Within PET-OMat-S (machine-learned potential), monoclinic RbTiSe₂ (space group No. 15) is found to have a lowest zone-center optical phonon frequency (negative if imaginary) of 15.45 1/cm. tetragonal La₂RuIr₃Si₄ (space group No. 115) was studied in r2SCAN, where its elastic stiffness C11 equals 310 GPa, its elastic stiffness C12 equals 123 GPa, its elastic stiffness C13 equals 85.9 GPa, its elastic stiffness C33 equals 192 GPa, its elastic stiffness C44 equals 110 GPa and its elastic stiffness C66 equals 140 GPa. Within HSE06, the F_O defect in laurionite-type Ba(OH)I is found to have a transition level ε(1+/1−) measured from the VBM of 3.10 eV and a transition level ε(1+/1−) measured down from the CBM of 2.17 eV. Within CHGNet 0.3.0 (machine-learned potential), La3Mn2O7 (space group I4/mmm) (remark: without LO-TO splitting) is found to have a highest phonon wavenumber at q = 0 (without LO–TO splitting) of 630 1/cm. monoclinic Zn₂ScPd₂ (space group No. 12) was studied in PET-MAD-S 1.6 (machine-learned potential), where its lowest zone-center optical phonon frequency (negative if imaginary) equals 79.58 1/cm. Within r2SCAN+rVV10, the (112̄0) hexagonal Y₂CS surface (space group No. 194) (film thickness 7.3 Å) is found to have a surface electron affinity (EA) of 2.21 eV. Within PBEsol, monoclinic Ta₅Co (space group No. 12) (remark: without LO-TO splitting) is found to have a highest phonon wavenumber at q = 0 (without LO–TO splitting) of 195 1/cm. Within r2SCAN and r2SCAN+rVV10, rhombohedral Al₇Te₁₀ (space group No. 155) is found to have a highest polar LO phonon frequency of 378 1/cm. Within EAM (force field), orthorhombic MgPd₅ (space group No. 65) (+2.4% equibiaxial strain in (001), other strain components zero) is found to have a total energy per atom referenced to zero strain of 15.21 meV per atom and an average of the two in-plane principal stresses (tension taken as positive) of 6.014 GPa. trigonal Mg₂H₂O₃ (space group No. 164) was studied in HSE06+D3, where its lowest zone-center optical phonon frequency (negative if imaginary) equals 150.3 1/cm. Within r2SCAN, La₃Al₅O₁₂ garnet is found to have a per-axis rms displacement of La atoms from equilibrium at 298 K of 0.062 Å, a per-axis rms displacement of Al atoms from equilibrium at 298 K of 0.061 Å and a per-axis rms displacement of O atoms from equilibrium at 298 K of 0.070 Å. monoclinic NiGeAs₄ (space group No. 14) was studied in r2SCAN, where its mean atomic volume equals 18.0 Å3/atom. monolayer CdBr₂ stacked on monolayer CdPSe₃ was studied in r2SCAN+rVV10 with HSE06 band edges, where its conduction band discontinuity ΔE_c (positive if higher in the top layer) equals 0.314 eV. Within r2SCAN, monoclinic NaSbS2 (space group C2/c) is found to have an effective mass of electrons at an angle of 3° to the crystallographic a axis of 0.26 m_e, a conduction-band effective mass along b of 0.37 m_e and an electron effective mass at 3° from c* of 5.2 m_e. tetragonal Bi₂CuO₄ (space group No. 108) was studied in r2SCAN and HSE06, where its vibrational frequency with the highest IR intensity equals 486 1/cm, its absolute infrared intensity of the most intense band equals 1999 km/mol, its total infrared intensity equals 5015 km/mol and its highest polar LO phonon frequency equals 644 1/cm. Within r2SCAN, monoclinic Ba₂CuPO (space group No. 11) is found to have a conduction-band effective mass along b of 0.43 m_e, a m_e* at 5° from [101] of 0.68 m_e and a m_e* at 9° from [101̄] of 2.1 m_e. Within r2SCAN, hexagonal Ti₃NiRhIrGa₃ (space group No. 174) is found to have a n(Ir 5d) per atom summed over filled states of 7.9, an iridium 5d band centre (filled states only, Fermi level at zero) of -3.52 eV, a n(Ga 4s) per atom summed over filled states of 1.2, a gallium 4s band centre (filled states only, Fermi level at zero) of -7.11 eV, a n(Ga 4p) per atom summed over filled states of 2.5 and a gallium 4p band centre (filled states only, Fermi level at zero) of -3.33 eV. antiperovskite Ce₃AlN was studied in r2SCAN (remark: metallic, and in good metals electrons carry most of the heat), where its ratio of bulk modulus to shear modulus equals 1.00, its P-wave velocity V_P equals 4.14 km/s, its shear wave velocity equals 2.71 km/s, its average acoustic velocity equals 2.97 km/s, its Θ_D equals 308 K and its κ_ph,min equals 0.64 W/m·K. Within r2SCAN, orthorhombic FeGeOTe (space group No. 19) is found to have a mean Fe Bader volume of 12.6 Å³, a mean Ge Bader volume of 19.8 Å³, a mean O Bader volume of 14.8 Å³ and a mean Te Bader volume of 35.6 Å³. ZnAl₂O₄ spinel (space group No. 227) was studied in r2SCAN+U, where its crystal density equals 4.62 g/cm3 and its decomposition energy (negative if stable) equals -66 meV per atom. In the lab, it shows a density of 4.6083 g/cm³ (gahnite, X-ray density). La2FeAl (space group Cm) was studied in r2SCAN, where its first-neighbor distance r(Fe–Al) equals 2.47 Å and its first-neighbor distance r(La–Fe) equals 2.83 Å. Within PBEsol, monoclinic IrFe₂Co₂Ni (space group No. 3) (1/1 SL) is found to have a theoretical electronic band gap of 0.00 eV. Within r2SCAN, La2Pt2Sb (space group P4/mbm) is found to have an elastic stiffness C11 of 124 GPa, an elastic stiffness C12 of 67.5 GPa, an elastic stiffness C13 of 76.7 GPa, an elastic stiffness C33 of 140 GPa, an elastic stiffness C44 of 22.9 GPa and an elastic stiffness C66 of 33.6 GPa. Within r2SCAN+rVV10, triclinic C₁₄H₂₆N₄ (space group No. 2) is found to have an average electron effective mass of 4.00 m_e. trigonal ZrPtS₃Te (space group No. 156) (constrained to the ZrHfS₃Te lattice) was studied in r2SCAN+rVV10, where its lowest zone-center optical phonon frequency (negative if imaginary) equals 14.22 1/cm. Within r2SCAN+rVV10, an AuZn(100)/Ba₂HfS₄(001) stack is found to have a smallest cross-interface atomic separation of 2.36 Å and an interfacial dipole of 1.43 eV. Within r2SCAN + SOC, electrons in Cd2SnGeAs4 (space group I-4) (remark: The undoped crystal's own electrons and holes change the coefficient by 10 μV/K or more up to 10¹⁸ per cm³ at 600 K and up to 10¹⁸ at 900 K, and the second set's often at heavier doping and lower temperature too. Those values hang on the gap, and on giving electrons and holes the same relaxation time. r2SCAN usually makes a gap too narrow. HSE06 gives these bands a gap of 0.39 eV) is found to have a thermopower at 600 K for a doping level of 1e+18 cm⁻³ of -90 uV/K and a thermopower at 600 K for a doping level of 1e+19 cm⁻³ of -68 uV/K. Al2AsP (space group I-42d) was studied in r2SCAN, where its static dielectric constant ε_0 equals 9.9. Within r2SCAN+rVV10 with HSE06 band edges, CoB(210)/monoclinic Al₂O₃(100) (remark: this method failed a lab check: a barrier's change between two metals on one substrate) is found to have an electron Schottky barrier of 2.96 eV and a hole Schottky barrier of 3.68 eV. monoclinic Cd₅Pb₃Sn₂Se₄Te₆ (space group No. 5) was studied in PET-OMAD-S (machine-learned potential), where its formation energy equals -0.35 eV/atom. Within DD-r2SCANH, orthorhombic MgCd₂ZnO₄ (space group No. 25) is found to have a theoretical direct band gap of 2.605 eV. Within rVV10, monoclinic ZrSnPtSe₆ (space group No. 8) (remark: doubtful) is found to have an average electron effective mass of 0.73 m_e.